Computed values

La4Si2PSe2 (P-3m1) by GGA-PBEsol -> unit cell volume 226.0 Å³, number of formula units Z 1
GaCr2VN2 (Cmcm) by r2SCAN meta-GGA -> unit-cell volume (Z = 4) 259.7 Å³, volume per atom 10.82 Å³
Au2Al3 (P-3m1) by r²SCAN-L -> cell volume (Z = 1) 89.54 Å³
InGa5As5Sb (P3m1) by DFT-LDA -> unit cell volume (Z = 1) 288.2 Å³
In4AlGa3P8 (P3m1) by GFN1-xTB (tight binding) -> cell volume 383.2 Å³, number of atoms in the cell 16, volume per atom 23.95 Å³
Rh3InSnSe2 (R-3m) by r2SCAN meta-GGA -> unit cell volume (hexagonal axes, Z = 3) 394.2 Å³
IrRh (P-6m2) by GGA-PBEsol -> cell volume (2 atoms) 27.64 Å³
AuAg3In2 (Pm) by SOGGA11 -> volume of the unit cell 121.5 Å³, number of atoms in the cell 6
ScTi3N5 (P-1) by r2SCAN meta-GGA -> cell volume (Z = 2) 196.2 Å³, volume per atom 10.90 Å³
rutile VO2 by SevenNet-l3i5 (machine-learned potential) -> unit cell volume (Z = 2) 61.85 Å³
Si3N4 (C2/m) by r2SCAN meta-GGA -> conventional cell volume (Z = 8) 672.0 Å³
Al3Zn2Sn (P4/mmm) by SOGGA -> unit-cell volume 103.4 Å³, number of formula units Z 1, volume per atom 17.23 Å³